First-principles data

rhombohedral Sc$_4$RuZnGa$_2$ (R-3m), (10-10) facet, 5.3 Å thick film by PBEsol+DMFT → largest long-lived d-shell local moment in the paramagnetic state 0.098 μ_B, max. d-shell μ$_{inst}$ 1.500 μ_B, mass enhancement m*/m 1.020
trigonal Sr$_2$AgHgBi$_2$ (P3m1), (1,1) superlattice by DFT-LDA → density of states within about 0.4 eV of the Fermi energy 0.411 states/eV per atom
monoclinic C$_{10}$H$_{11}$NO$_8$Zn (P2$_1$) by r2SCAN+rVV10 → N 2p orbital occupancy per atom 3.7, DOS-weighted average of E − E$_{VBM}$ over occupied N 2p states -5.63 eV, H 1s orbital occupancy per atom 0.5, DOS-weighted average of E − E$_{VBM}$ over occupied H 1s states -6.53 eV, Zn 3d orbital occupancy per atom 10, DOS-weighted average of E − E$_{VBM}$ over occupied Zn 3d states -4.49 eV
monoclinic Sc$_2$Se$_3$ (P2$_1$/m), (010) facet, 7.6 Å thick film by hybrid DFT (HSE06) → calculated band-gap energy 2.44 eV [observed: bulk Sc2Se3 (Fddd): band gap 2.13 eV]
trigonal Ba$_3$Mn$_2$WO$_9$ (P-3m1) by DFT (r2SCAN) → Curie temperature T$_C$ 370 K, molecular-field ordering temperature 754 K, Curie–Weiss temperature 754 K, bandwidth of spin-wave excitations 195 meV
rhombohedral SiGe (R-3m), -0.75% biaxial strain parallel to (0001) by DFT (PBEsol) → strain energy 1.479 meV per atom, mean in-plane stress σ$_∥$ (positive = tensile) -1.499 GPa
CaMoO3 (P-1) by hybrid DFT (HSE06) → calculated band-gap energy 1.39 eV
trigonal CoTi$_3$S$_6$ (P-31c) by DFT (r2SCAN) → density of states at the Fermi energy 0.38 per eV per atom
cubic CdSc$_2$O$_4$ (Fd-3m) by r2SCAN+rVV10 → bulk modulus B 160 GPa
triclinic Lu$_4$Hf$_3$O$_{12}$ (P-1), chlorine replacing oxygen (ClO), 2i site at (0.41, 0.58, 0.18), under the growth conditions most favorable for the defect by r2SCAN with HSE06 band edges (remark: further charges may be stable) → defect formation energy of the +1 charge state for E$_F$ at the valence band edge -1.96 eV, defect formation energy of the 0 charge state for E$_F$ at the valence band edge 3.12 eV
orthorhombic BaSi$_6$N$_8$ (Imm2) by DFT (r2SCAN) → root-mean-square displacement of nitrogen atoms along a at 298 K 0.066 Å, rms displacement of N along the b axis at 298 K 0.070 Å, 298 K rms displacement ⟨u_c²⟩^(1/2) of nitrogen atoms 0.064 Å
SrHI3O9 (P21/c) by vdW-DF-cx → ΔH$_f$ -0.95 eV per atom